MoRhTi2 (P4/mmm) by r²SCAN → formation enthalpy -0.55 eV/atom
BiF5Ni (C2/c) by HSE → highest Ni on-site moment magnitude within atom-centered spheres 1.75 μ_B
NaCl-type rubidium hydride by RPBE → formation enthalpy -0.11 eV/atom [lab value: formation enthalpy -12 kcal/mol (rock-salt, 298 K)]
MgSeO4 (magnesium selenate) (P2/c), non-spin-polarized by r2SCAN+rVV10 → theoretical band gap 2.18 eV
silicon-III, hole carriers by r2SCAN + spin-orbit coupling (remark: The undoped crystal's own electrons and holes change the coefficient by 10 μV/K or more up to 10²⁰ per cm³ at 300 K, up to 10²⁰ at 600 K and up to 10²⁰ at 900 K, and the second set's often at heavier doping and lower temperature too. Those values, of which some even have their sign reversed, hang on the overlap, and on giving electrons and holes the same relaxation time. r2SCAN can close a real gap. HSE06 gives these bands no gap) → maximum power factor divided by relaxation time at 300 K 5.6 ×10¹⁰ W/(m K² s), maximum power factor divided by relaxation time at 600 K 18 ×10¹⁰ W/(m K² s), maximum power factor divided by relaxation time at 900 K 36 ×10¹⁰ W/(m K² s)
ordered SiSe0.5S1.5 (Cm), hole carriers by r2SCAN + spin-orbit coupling → Seebeck coefficient S at T = 300 K and doping concentration 1e+18 cm⁻³ 641 μV/K, Seebeck coefficient S at T = 300 K and doping concentration 1e+19 cm⁻³ 443 μV/K, Seebeck coefficient S at T = 300 K and doping concentration 1e+20 cm⁻³ 250 μV/K, Seebeck coefficient S at T = 300 K and doping concentration 1e+21 cm⁻³ 79 μV/K
interface of AlGaP (Al content 43.75%) with GaP on a (001) GaP substrate by HSE06 + spin-orbit coupling → barrier height for electrons going from Al0.4375Ga0.5625P to GaP 0.256 eV, barrier height for holes going from Al0.4375Ga0.5625P to GaP -0.254 eV, theoretical band gap of Al0.4375Ga0.5625P 2.216 eV, theoretical band gap of GaP 2.218 eV
ScPtGaSi (Cmc21) by r²SCAN → formation enthalpy -0.92 eV/atom